First-principles data

| Crystal | Theory | Remark | S_vib(300 K) [k_B per atom] | Zero-point energy [meV atom⁻¹] |
|---|---|---|---|---|
| amorphous Al55Hf45 oxide | r2SCAN+rVV10 | a learned potential made the glass | 2.00 | 79.4 |
| amorphous Se-As-Sb-Te (29 at.% As, 22 at.% Sb and 19 at.% Te, balance Se) | r2SCAN+rVV10 | a learned potential made the glass | 5.39 | 22.4 |
| amorphous silicon barium oxide (Ba/(Si+Ba) = 0.33) | r2SCAN+rVV10 | a learned potential made the glass | 2.29 | 87.9 |
| amorphous Se-Sb (18 at.% Sb, balance Se) | r2SCAN+rVV10 | a learned potential made the glass | 5.44 | 22.9 |
| amorphous Se-Si-As (45 at.% Si and 6 at.% As, balance Se) | r2SCAN+rVV10 | a learned potential made the glass | 3.75 | 43.0 |
| amorphous SiC1.667N0.364 (ρ = 2.682 g/cm³) | r2SCAN+rVV10 | a learned potential made the glass | 1.125 | 119 |
| amorphous zinc indium magnesium oxide (Zn0.79In0.13Mg0.08O1.065) | r2SCAN+rVV10 | a learned potential made the glass | 2.75 | 58.6 |
| amorphous S-Sb-Ge-As (27 at.% Sb, 21 at.% Ge and 14 at.% As, balance S) | r2SCAN+rVV10 | a learned potential made the glass | 4.39 | 32.1 |
| amorphous tantalum bismuth titanium barium oxide (Bi/(Ta+Bi+Ti+Ba) = 0.19, Ti/(Ta+Bi+Ti+Ba) = 0.16, Ba/(Ta+Bi+Ti+Ba) = 0.07) | r2SCAN+rVV10 | a learned potential made the glass | 2.62 | 67.4 |
| amorphous Si86P14 oxide | r2SCAN+rVV10 | a learned potential made the glass; the cells have voids | 1.68 | 105 |
| amorphous Zr-Cu-Ni-Nb-Ti (20 at.% Cu, 20 at.% Ni, 15 at.% Nb and 15 at.% Ti, balance Zr) | r2SCAN | a learned potential made the glass | 4.25 | 28.9 |
| amorphous Ni-B-W-Ta (25 at.% B, 17 at.% W and 8 at.% Ta, balance Ni) | r2SCAN | a learned potential made the glass | 3.21 | 49.1 |
| amorphous hafnium tantalum oxide (Ta/(Hf+Ta) = 0.45) | r2SCAN+rVV10 | a learned potential made the glass | 2.44 | 69.9 |
| amorphous Ta71Bi29 oxide | r2SCAN+rVV10 | a learned potential made the glass | 2.68 | 66.6 |
| amorphous Fe-Hf-Si-Ta (18 at.% Hf, 16 at.% Si and 10 at.% Ta, balance Fe) | r2SCAN | a learned potential made the glass | 3.88 | 35.1 |
| amorphous zinc indium tungsten oxide (In/(Zn+In+W) = 0.3, W/(Zn+In+W) = 0.1) | r2SCAN+rVV10 | a learned potential made the glass | 2.78 | 60.7 |
| amorphous Si57B43 oxide | r2SCAN+rVV10 | a learned potential made the glass; the cells have voids | 1.67 | 115 |
| amorphous hafnium aluminum tantalum oxide (Al/(Hf+Al+Ta) = 0.29, Ta/(Hf+Al+Ta) = 0.2) | r2SCAN+rVV10 | a learned potential made the glass | 2.25 | 74.5 |
| amorphous silicon (ρ = 2.285 g/cm³) | r2SCAN+rVV10 | a learned potential made the glass | 2.49 | 58.2 |
| amorphous Fe-B-Hf (13.2 at.% B and 1.4 at.% Hf, balance Fe) | r2SCAN | a learned potential made the glass | 3.19 | 44.8 |
| amorphous SiZrON (29.5 at.% Si, 9.8 at.% Zr, 24.9 at.% O and 35.8 at.% N) | r2SCAN+rVV10 | a learned potential made the glass | 1.60 | 99.1 |
| amorphous niobium tantalum titanium oxide (Ta/(Nb+Ta+Ti) = 0.3, Ti/(Nb+Ta+Ti) = 0.27) | r2SCAN+rVV10 | a learned potential made the glass | 2.32 | 72.4 |
| amorphous Ge44As8Se24Te24 | r2SCAN+rVV10 | a learned potential made the glass | 5.05 | 24.6 |
| amorphous In28Zn28Ga26Al18 oxide | r2SCAN+rVV10 | a learned potential made the glass | 2.44 | 68.1 |
| amorphous hafnium tantalum oxide (Ta/(Hf+Ta) = 0.5) | r2SCAN+rVV10 | a learned potential made the glass | 2.42 | 70.4 |
| amorphous HfZrAlON (18.4 at.% Hf, 12.5 at.% Zr, 5.9 at.% Al, 48.7 at.% O and 14.6 at.% N) | r2SCAN+rVV10 | a learned potential made the glass | 2.27 | 71.1 |
| amorphous GeS2 | r2SCAN+rVV10 | a learned potential made the glass | 3.67 | 42.9 |
| amorphous Se-Ge-Ga (23 at.% Ge and 17 at.% Ga, balance Se) | r2SCAN+rVV10 | a learned potential made the glass | 4.68 | 28.0 |
| amorphous IGO (In:Ga = 68:32) | r2SCAN+rVV10 | a learned potential made the glass | 2.62 | 63.2 |
| amorphous Ge-Te-As (39 at.% Te and 20 at.% As, balance Ge) | r2SCAN+rVV10 | a learned potential made the glass | 5.16 | 23.8 |
| amorphous Co-Fe-P (30 at.% Fe and 11 at.% P, balance Co) | r2SCAN | a learned potential made the glass; some cells are partly ordered | 3.48 | 38.3 |
| amorphous B59N41 at 3.486 g/cm³ | r2SCAN+rVV10 | a learned potential made the glass; the glass is under strong stress | 0.517 | 158 |